YNi4Al (polycrystal) was studied experimentally, and its Sommerfeld coefficient equals 11.82 mJ/(mol K²).
Ti0.25Nb0.75 was studied experimentally, and its Sommerfeld coefficient equals 10.4 mJ/(mol K²).
As measured, CeNi2Ge2 (non-magnetic heavy-fermion compound) is found to have a Sommerfeld coefficient of 400 mJ/(mol K²).
As measured, Ta is found to have a Sommerfeld coefficient of 6.3 mJ/(mol K²).
MgCNi3 (Pm-3m, cubic anti-perovskite) was studied experimentally, and its Sommerfeld coefficient equals 30.09 mJ/(mol K²).
USnCo (P-62m, Fe2P type) was studied experimentally, and its Sommerfeld coefficient equals 60.9 mJ/(mol K²).
ThPt4Ge12 (polycrystal, filled skutterudite) was studied experimentally, and its Sommerfeld coefficient equals 40 mJ/(mol K²).
CeCoIn5 (C/T at 0.1 K, 0.1 K) was studied experimentally, and its Sommerfeld coefficient equals 1000.3 mJ/(mol K²).
As measured, UAl2 (spin-fluctuation enhanced; fit with T^2 ln T term, 0.8 to 6 K) is found to have a Sommerfeld coefficient of 143.1 mJ/(mol K²).
As measured, Mo0.5Re0.5 is found to have a Sommerfeld coefficient of 4.4 mJ/(mol K²).
Th was studied experimentally, and its Sommerfeld coefficient equals 4 mJ/(mol K²).
As measured, UPd2Si2 (I4/mmm, ThCr2Si2 type, approximate) is found to have a Sommerfeld coefficient of 30 mJ/(mol K²).
As measured, Cs (rough value) is found to have a Sommerfeld coefficient of 3.22 mJ/(mol K²).
As measured, YNi4.5Al0.5 (polycrystal, Haucke compound) is found to have a Sommerfeld coefficient of 26.88 mJ/(mol K²).
As measured, CeRh2 (Fd-3m, MgCu2 type, low-temperature linear term) is found to have a Sommerfeld coefficient of 26.01 mJ/(mol K²).
UPt4Ge12 (Im-3, filled skutterudite, fit including spin-fluctuation term) was studied experimentally, and its Sommerfeld coefficient equals 156.1 mJ/(mol K²).
Ga was studied experimentally, and its Sommerfeld coefficient equals 0.601 mJ/(mol K²).
Li2Pt1.5Pd1.5B (normal state in magnetic field) was studied experimentally, and its Sommerfeld coefficient equals 9.72 mJ/(mol K²).
As measured, Pb is found to have a Sommerfeld coefficient of 2.99 mJ/(mol K²).
CeCu2Si2 was studied experimentally, and its Sommerfeld coefficient equals 750 mJ/(mol K²).
As measured, UPd2Al3 (determined slightly above Tc) is found to have a Sommerfeld coefficient of 139.8 mJ/(mol K²).
V3Si (tetragonal, transforming sample, normal state in 18 T field) was studied experimentally, and its Sommerfeld coefficient equals 52.8 mJ/(mol K²).
As measured, CeIrIn5 (approximate value) is found to have a Sommerfeld coefficient of 700 mJ/(mol K²).
As measured, ZrZn2 (amorphous, as-sputtered, sample 44) is found to have a Sommerfeld coefficient of 6 mJ/(mol K²).